Calculated properties

1. Ag2In2TeSe3 (C2), negative charge carriers (e⁻): r2SCAN + spin-orbit coupling (remark: The undoped crystal's own electrons and holes change the coefficient by 10 μV/K or more up to 10¹⁸ per cm³ at 900 K, and the second set's often at heavier doping and lower temperature too. Those values hang on the gap, and on giving electrons and holes the same relaxation time. r2SCAN usually makes a gap too narrow. HSE06 gives these bands a gap of 0.85 eV) Seebeck coefficient at 300 K (doping 1e+18 per cm³) -161 μV/K, Seebeck coefficient at 300 K (doping 1e+19 per cm³) -54 μV/K